## LaNiIn3 in Pnma
DFT-r2SCAN results
states at the Fermi level per eV per atom of its element (La 5d): 0.69
states at the Fermi level per eV per atom of its element (La 4f): 0.086
states at the Fermi level per eV per atom of its element (Ni 3d): 0.48
states at the Fermi level per eV per atom of its element (In 5s): 0.037
states at the Fermi level per eV per atom of its element (In 5p): 0.26

## Ge₂RhY in No. 166
DFT-r2SCAN results
states at the Fermi level per eV per atom of its element (Y 4d): 0.37
states at the Fermi level per eV per atom of its element (Rh 4d): 0.56
states at the Fermi level per eV per atom of its element (Ge 4s): 0.039
states at the Fermi level per eV per atom of its element (Ge 4p): 0.30

## Ca₆NZn₁₆ in No. 229
DFT-r2SCAN results
states at the Fermi level per eV per atom of its element (Ca 3d): 0.84
states at the Fermi level per eV per atom of its element (Zn 3d): 0.011
states at the Fermi level per eV per atom of its element (N 2p): 0.16

## BiSc₃ in No. 139
DFT-r2SCAN results
states at the Fermi level per eV per atom of its element (Sc 3d): 0.59
states at the Fermi level per eV per atom of its element (Bi 6s): 0.005
states at the Fermi level per eV per atom of its element (Bi 6p): 0.092